{"formula": "Cu2AuSbSe4", "sg": "No. 121", "xc": "vdW-DF2", "formation enthalpy [eV per atom]": -0.1}
{"formula": "Y3Zn4Ga2", "sg": "No. 12", "xc": "DFT-r2SCAN", "formation enthalpy [eV per atom]": -0.6}
{"formula": "Ca3P2", "sg": "No. 194", "xc": "DFT-PBEsol", "remark": "doubtful: two programs disagree under PBEsol", "formation enthalpy [eV per atom]": -1.0, "expt.": "Ca3P2 (phase not stated): formation enthalpy = -120.5 kcal/mol, or -1.045 eV/atom"}
{"formula": "AgAu3ZnGa", "sg": "No. 11", "xc": "DFT-r2SCAN", "formation enthalpy [eV per atom]": -0.1}
{"formula": "ZrAu6Al", "sg": "P4/mmm", "xc": "DFT-PBEsol", "formation enthalpy [eV per atom]": -0.3}
{"formula": "Ga7AlN5As3", "sg": "No. 156", "xc": "SOGGA", "formation enthalpy [eV per atom]": -0.2}
{"formula": "CsErTe2", "sg": "No. 166", "xc": "DFT-PBEsol", "remark": "not the ground state", "formation enthalpy [eV per atom]": -1.3}
{"formula": "CuAlTe2", "sg": "I-42d", "xc": "r2SCAN0", "formation enthalpy [eV per atom]": -0.6}
{"formula": "ordered Al0.5In0.5WO4", "sg": "No. 164", "xc": "DFT-r2SCAN", "formation enthalpy [eV per atom]": -2.3}
{"formula": "Ir2PdSi2", "sg": "No. 127", "xc": "DFT-PBEsol", "formation enthalpy [eV per atom]": -0.6}
{"formula": "Ta2Pd3Pt2", "sg": "No. 12", "xc": "DFT-r2SCAN", "formation enthalpy [eV per atom]": -0.6}
{"formula": "Li5MnBr8", "sg": "No. 65", "xc": "r2SCAN+U", "formation enthalpy [eV per atom]": -1.5}
{"formula": "Cd2SnGeN4", "sg": "I-42m", "xc": "r2SCAN+rVV10", "formation enthalpy [eV per atom]": 0.0}
{"formula": "SrPb3O4", "sg": "No. 107", "xc": "r2SCAN+rVV10", "formation enthalpy [eV per atom]": -1.6}
{"formula": "K3VO3Se", "sg": "No. 11", "xc": "DFT-r2SCAN", "formation enthalpy [eV per atom]": -2.1}
{"formula": "La2Ir3CuGa4", "sg": "No. 115", "xc": "PET-OMat-S (machine-learned potential)", "formation enthalpy [eV per atom]": -0.6}
{"formula": "K5PS", "sg": "No. 194", "xc": "r2SCAN+rVV10", "formation enthalpy [eV per atom]": -0.7}
{"formula": "Ag2CdSiS4", "sg": "Pmn21", "xc": "PET-OMAD-S+D3(BJ) (machine-learned potential)", "formation enthalpy [eV per atom]": -0.5}
{"formula": "Ce2O2S", "sg": "No. 164", "xc": "DFT-r2SCAN", "formation enthalpy [eV per atom]": -3.4, "expt.": "formation enthalpy = -430 kcal/mol (298 K)"}
{"formula": "PbSrHfS4", "sg": "No. 65", "xc": "DFT (LDA)", "remark": "doubtful: it includes the strain energy of another functional's geometry", "formation enthalpy [eV per atom]": -1.4}
{"formula": "YNi2Ga3", "sg": "No. 191", "xc": "DFT-r2SCAN", "formation enthalpy [eV per atom]": -0.6}
{"formula": "RbZnCl3", "sg": "No. 63", "xc": "DFT-r2SCAN", "formation enthalpy [eV per atom]": -1.7}
{"formula": "AlGaGe2O7", "sg": "Cc", "xc": "DFT-PBEsol", "formation enthalpy [eV per atom]": -2.1}
{"formula": "CaMgSi", "sg": "Pnma", "xc": "SCAN", "formation enthalpy [eV per atom]": -0.5}
{"formula": "TbFeB", "sg": "Pnma", "xc": "DFT-r2SCAN", "formation enthalpy [eV per atom]": -0.2}
{"formula": "ZrPdNiGe", "sg": "No. 216", "xc": "DFT (LDA)", "remark": "doubtful: it includes the strain energy of another functional's geometry", "formation enthalpy [eV per atom]": -0.6}
{"formula": "SrZnOS", "sg": "No. 63", "xc": "DFT-r2SCAN", "formation enthalpy [eV per atom]": -2.0}
{"formula": "ordered K1.5Rb0.5AuP", "sg": "No. 6", "xc": "WC", "formation enthalpy [eV per atom]": -0.5}
{"formula": "ordered Ba0.25Sr0.75IBr", "sg": "No. 6", "xc": "DFT-PBEsol", "formation enthalpy [eV per atom]": -2.2}
{"formula": "CuNiO2", "sg": "C2/m", "xc": "DFT-HSE06", "formation enthalpy [eV per atom]": -1.1}
{"formula": "Ta3Al2C", "sg": "No. 213", "xc": "DFT-r2SCAN", "formation enthalpy [eV per atom]": -0.5}
{"formula": "Ba2GdInTe5", "sg": "Cmc21", "xc": "RPBE", "formation enthalpy [eV per atom]": -1.3}